{"compound": "Pb2AlNbO6", "space_group": "No. 225", "system": "uniaxially strained by +2.4% along [110], zero transverse strain", "method": "SevenNet-0+D3(BJ) (machine-learned potential)", "total energy per atom referenced to zero strain [meV per atom]": 6.031, "longitudinal stress in uniaxial tension (+) or compression (−) [GPa]": 6.406}
{"compound": "V5Ru", "space_group": "Cmmm", "system": "+1.5% biaxial strain in the (100) plane, other dimensions held", "method": "PBEsol", "electronic DOS in a window of about ±0.2 eV centered on the Fermi energy [states/eV per atom]": 1.013, "total energy per atom referenced to zero strain [meV per atom]": 8.887, "average of the two in-plane principal stresses (tension taken as positive) [GPa]": 6.957}